Computed values

[DFT-r2SCAN] Ca3Zn2P4 in No. 12: isochoric heat capacity (50 K) = 46.8 J/(mol K), isochoric heat capacity (100 K) = 124.2 J/(mol K), isochoric heat capacity (200 K) = 188.1 J/(mol K), isochoric heat capacity (298 K) = 206.1 J/(mol K), isochoric heat capacity (600 K) = 219.6 J/(mol K), isochoric heat capacity (1000 K) = 223.2 J/(mol K)
[DFT-r2SCAN] Cu4TiSe4 in No. 121: isochoric heat capacity (50 K) = 74.7 J/(mol K), isochoric heat capacity (100 K) = 148.5 J/(mol K), isochoric heat capacity (200 K) = 198.0 J/(mol K), isochoric heat capacity (298 K) = 211.5 J/(mol K), isochoric heat capacity (600 K) = 221.4 J/(mol K), isochoric heat capacity (1000 K) = 223.2 J/(mol K)
[r2SCAN+U] calcite-type FeBO3: isochoric heat capacity (50 K) = 4.5 J/(mol K), isochoric heat capacity (100 K) = 23.5 J/(mol K), isochoric heat capacity (200 K) = 57.0 J/(mol K), isochoric heat capacity (298 K) = 77.5 J/(mol K), isochoric heat capacity (600 K) = 105.5 J/(mol K), isochoric heat capacity (1000 K) = 116.5 J/(mol K)
[DFT-r2SCAN] NdHo3S6 in No. 11: isochoric heat capacity (50 K) = 66 J/(mol K), isochoric heat capacity (100 K) = 145 J/(mol K), isochoric heat capacity (200 K) = 212 J/(mol K), isochoric heat capacity (298 K) = 231 J/(mol K), isochoric heat capacity (600 K) = 245 J/(mol K), isochoric heat capacity (1000 K) = 248 J/(mol K)
[r2SCAN+rVV10] Cs2Sr2BiSb in P4mm: isochoric heat capacity (50 K) = 103.8 J/(mol K), isochoric heat capacity (100 K) = 134.4 J/(mol K), isochoric heat capacity (200 K) = 145.2 J/(mol K), isochoric heat capacity (298 K) = 147.6 J/(mol K), isochoric heat capacity (600 K) = 149.4 J/(mol K), isochoric heat capacity (1000 K) = 149.4 J/(mol K)
[DFT-r2SCAN] LaRhAs in No. 109: isochoric heat capacity (50 K) = 33.6 J/(mol K), isochoric heat capacity (100 K) = 56.7 J/(mol K), isochoric heat capacity (200 K) = 69.0 J/(mol K), isochoric heat capacity (298 K) = 72.0 J/(mol K), isochoric heat capacity (600 K) = 74.1 J/(mol K), isochoric heat capacity (1000 K) = 74.7 J/(mol K)
[DFT-r2SCAN] Mg3MnS4 in No. 13: isochoric heat capacity (50 K) = 29.6 J/(mol K), isochoric heat capacity (100 K) = 99.2 J/(mol K), isochoric heat capacity (200 K) = 163.2 J/(mol K), isochoric heat capacity (298 K) = 181.6 J/(mol K), isochoric heat capacity (600 K) = 195.2 J/(mol K), isochoric heat capacity (1000 K) = 197.6 J/(mol K)
[r2SCAN+U] Ba2FeInO5 in No. 36: isochoric heat capacity (50 K) = 45.9 J/(mol K), isochoric heat capacity (100 K) = 99.0 J/(mol K), isochoric heat capacity (200 K) = 162.0 J/(mol K), isochoric heat capacity (298 K) = 189.9 J/(mol K), isochoric heat capacity (600 K) = 214.2 J/(mol K), isochoric heat capacity (1000 K) = 220.5 J/(mol K)
[r2SCAN+rVV10] BiIn2SbTe4 in No. 10: isochoric heat capacity (50 K) = 135.2 J/(mol K), isochoric heat capacity (100 K) = 179.2 J/(mol K), isochoric heat capacity (200 K) = 194.4 J/(mol K), isochoric heat capacity (298 K) = 196.8 J/(mol K), isochoric heat capacity (600 K) = 199.2 J/(mol K), isochoric heat capacity (1000 K) = 199.2 J/(mol K)
[r2SCAN+rVV10] NiPS3 in R-3: isochoric heat capacity (50 K) = 0.45 k_B per atom, isochoric heat capacity (100 K) = 1.30 k_B per atom, isochoric heat capacity (200 K) = 2.19 k_B per atom, isochoric heat capacity (298 K) = 2.55 k_B per atom, isochoric heat capacity (600 K) = 2.86 k_B per atom, isochoric heat capacity (1000 K) = 2.95 k_B per atom
[r2SCAN+rVV10] Mg2CdTeSe2 in Cmc21: isochoric heat capacity (50 K) = 55.2 J/(mol K), isochoric heat capacity (100 K) = 97.2 J/(mol K), isochoric heat capacity (200 K) = 130.8 J/(mol K), isochoric heat capacity (298 K) = 140.4 J/(mol K), isochoric heat capacity (600 K) = 147.0 J/(mol K), isochoric heat capacity (1000 K) = 148.8 J/(mol K)
[DFT-r2SCAN] ZnTiF6 in No. 148: isochoric heat capacity (50 K) = 32.8 J/(mol K), isochoric heat capacity (100 K) = 82.4 J/(mol K), isochoric heat capacity (200 K) = 139.2 J/(mol K), isochoric heat capacity (298 K) = 164.8 J/(mol K), isochoric heat capacity (600 K) = 188.8 J/(mol K), isochoric heat capacity (1000 K) = 196.0 J/(mol K)